Q: What does optB88-vdW give for LaTiC (Pmmn)?
A: The density of states within about 0.2 eV of the Fermi level is 1.074 states/eV per atom.

Task: estimate the r²SCAN+D3(BJ)+SOC result for Re2WS5Te (P3m1, No. 156).
Answer: density of states within about 0.2 eV of the Fermi level 0.408 states/eV per atom, largest spin moment on one atom 0.616 μB and largest orbital moment on one atom, in size 0.209 μB

Q: What does PBEsol give for La3Ca (P-6m2, No. 187)?
A: The density of states within about 0.2 eV of the Fermi level is 1.649 states/eV per atom, the shear modulus (Hill average) is 12.81 GPa, the Young's modulus (Hill average) is 32.89 GPa, the elastic constant C11 is 45.76 GPa, the elastic constant C12 is 18.16 GPa and the elastic constant C13 is 11.36 GPa.

Q: What does r²SCAN+rVV10 give for Pb6CoLa (P4/mmm, No. 123)?
A: The density of states within about 0.2 eV of the Fermi level is 0.735 states/eV per atom.

Q: What does rSCAN give for NiNbGe (P4/nmm, No. 129)?
A: The density of states within about 0.2 eV of the Fermi level is 0.812 states/eV per atom.

Task: estimate the PBEsol result for a film, in (111) orientation, of Ga6FeY2 (slab thickness of about 15 Å, indexed in the ordered cell, Ga atoms nearest the surface replaced with Zn).
Answer: density of states within about 0.2 eV of the Fermi level 0.646 states/eV per atom, spin polarisation near the Fermi level -2.37 % and largest spin moment on one atom 1.937 μB

Task: estimate the r²SCAN+D3(BJ) result for NbWMoSe6 (Cm) (at 1 GPa).
Answer: density of states within about 0.2 eV of the Fermi level 0.388 states/eV per atom

Q: What does r2SCAN give for NiPt4Co (P4/mmm, No. 123) (+1.5% [100] uniaxial strain)?
A: The density of states within about 0.2 eV of the Fermi level is 0.786 states/eV per atom, the spin polarisation near the Fermi level is -53.63 %, the largest spin moment on one atom is 2.238 μB, the energy relative to the unstrained cell is 3.111 meV/atom and the uniaxial stress, positive in tension is 4.458 GPa.

Task: estimate the HISS result for the Ga2Co2Sr(100) surface (P4/nmm, No. 129) (4.2 Å thick).
Answer: density of states within about 0.2 eV of the Fermi level 0.196 states/eV per atom, spin polarisation near the Fermi level 12.72 % and largest spin moment on one atom 1.961 μB

Q: What does LDA give for InRhFeZr (F-43m, No. 216)?
A: The density of states within about 0.2 eV of the Fermi level is 0.264 states/eV per atom and the mean Fermi velocity is 2.642 10⁵ m/s.

Q: What does LDA give for RuSc6Se2 (P-62m, No. 189)?
A: The density of states within about 0.2 eV of the Fermi level is 1.029 states/eV per atom.

Q: What does PBEsol give for Pd2NbZr3 (P4/mmm, No. 123)?
A: The density of states within about 0.2 eV of the Fermi level is 1.102 states/eV per atom, the shear modulus (Hill average) is 31.55 GPa, the Young's modulus (Hill average) is 88.16 GPa, the elastic constant C11 is 170.9 GPa, the elastic constant C12 is 138.8 GPa and the elastic constant C13 is 126.0 GPa.

Task: estimate the r2SCAN result for molybdenum diphosphide (MoP2) (C2/m, No. 12).
Answer: density of states within about 0.2 eV of the Fermi level 0.221 states/eV per atom

Q: What does GAM give for a film, in (100) orientation, of Zn5Pd2 (thickness ≈ 13 Å)?
A: The density of states within about 0.2 eV of the Fermi level is 0.366 states/eV per atom.

Q: What does HSE06 give for Al3Ag (Pmmm, No. 47)?
A: The density of states within about 0.2 eV of the Fermi level is 0.293 states/eV per atom.

Task: estimate the r²SCAN-L result for PdZr6Sb (Pm-3, No. 200) (in the unit cell of Ti6PdSb) (remark: doubtful).
Answer: density of states within about 0.2 eV of the Fermi level 0.542 states/eV per atom

Task: estimate the HSE12s result for ZnAg2 (I4/mmm, No. 139) ((100) in-plane biaxial strain of -1.2%).
Answer: density of states within about 0.2 eV of the Fermi level 0.244 states/eV per atom, mean Fermi velocity 13.32 10⁵ m/s and mean in-plane stress, positive in tension -0.781 GPa

Q: What does TPSS give for Ge2SiC (P-4m2, No. 115) (pressurized to 6 GPa)?
A: The density of states within about 0.2 eV of the Fermi level is 0.060 states/eV per atom.

Task: estimate the PBEsol result for ZrTi2TaN4 (R3m).
Answer: density of states within about 0.2 eV of the Fermi level 0.388 states/eV per atom, shear modulus (Hill average) 173.1 GPa, Young's modulus (Hill average) 435.6 GPa, elastic constant C11 510.8 GPa, elastic constant C12 167.1 GPa and elastic constant C13 217.3 GPa

Q: What does r2SCAN give for CdAg7 (Fmmm, No. 69) (in the unit cell of Ag7In)?
A: The density of states within about 0.2 eV of the Fermi level is 0.255 states/eV per atom, the shear modulus (Hill average) is 27.46 GPa, the Young's modulus (Hill average) is 75.02 GPa, the Poisson's ratio (Hill average) is 0.366, the longitudinal speed of sound in a polycrystal is 3.584 km/s and the transverse speed of sound in a polycrystal is 1.647 km/s.

Task: estimate the r2SCAN result for Ni3MoSi5 (P3m1, No. 156).
Answer: density of states within about 0.2 eV of the Fermi level 0.346 states/eV per atom

Q: What does r2SCAN give for the Al6Au3Sr2(10-10) surface (P-62m, No. 189) (20.6 Å thick)?
A: The density of states within about 0.2 eV of the Fermi level is 0.438 states/eV per atom.

Q: What does LDA give for VAl2 (P6/mmm)?
A: The density of states within about 0.2 eV of the Fermi level is 0.960 states/eV per atom and the mean Fermi velocity is 2.366 10⁵ m/s.

Task: estimate the r2SCAN result for MnP-type palladium monosilicide ((100) in-plane biaxial strain of -1.2%).
Answer: density of states within about 0.2 eV of the Fermi level 0.266 states/eV per atom and mean in-plane stress, positive in tension -3.116 GPa

Task: estimate the LDA result for Mo2TaTi (Cmcm, No. 63).
Answer: density of states within about 0.2 eV of the Fermi level 1.256 states/eV per atom

Task: estimate the optB88-vdW result for scandium dioxide (ScO2) (P-1, No. 2) (+3% [001] uniaxial strain).
Answer: density of states within about 0.2 eV of the Fermi level 0.319 states/eV per atom

Task: estimate the LAK result for In2Li3 (R-3m, No. 166) ((0001) in-plane biaxial strain of -1%).
Answer: density of states within about 0.2 eV of the Fermi level 0.187 states/eV per atom

Task: estimate the MN12-L result for Al3MgSr (I-4m2, No. 119).
Answer: density of states within about 0.2 eV of the Fermi level 0.265 states/eV per atom

Task: estimate the PBEsol result for BiSnCu (P6_3mc, No. 186) (pressurized to 2 GPa).
Answer: density of states within about 0.2 eV of the Fermi level 0.417 states/eV per atom

Q: What does r2SCAN give for a film, in (010) orientation, of AuHfN (slab thickness of about 10 Å, indexed in the ordered cell, Au atoms nearest the surface replaced with Cu) (remark: doubtful)?
A: The density of states within about 0.2 eV of the Fermi level is 0.332 states/eV per atom.

Task: estimate the r²SCAN-L result for MoCuMn2O6 (R3, No. 146).
Answer: density of states within about 0.2 eV of the Fermi level 0.342 states/eV per atom, spin polarisation near the Fermi level -75.98 % and largest spin moment on one atom 4.054 μB

Q: What does optB86b-vdW give for Mn2P (I4/mcm) (+3.6% shear strain between [001] and [110])?
A: The density of states within about 0.2 eV of the Fermi level is 1.217 states/eV per atom, the energy relative to the unstrained cell is 4.098 meV/atom and the shear stress is 3.325 GPa.